According to r2SCAN meta-GGA, NpSi3 [#221] has a formation energy from the elements of -0.3 eV per atom.

At the r2SCAN+rVV10 shifted to the HSE06 gap level, Ag3SbF8 [#21] shows a refractive index for 589 nm light polarised parallel to the a-axis of 1.61, a n_b(589 nm) of 1.61 and a refractive index n_c at 589 nm of 1.65.

At the r2SCAN shifted to the HSE06 gap level, Cu3Nb2O8 [P-1] shows an index of refraction at 49° to the a-axis for a wavelength of 589 nm of 1.98, a RI at 589 nm (37° from the c axis) of 2.11 and an index of refraction at 46° to the a-axis for a wavelength of 589 nm of 2.22.

According to r2SCAN meta-GGA, NiAs-type MnSe (remark: without LO-TO splitting) has a highest Γ-point phonon frequency of 217 1/cm.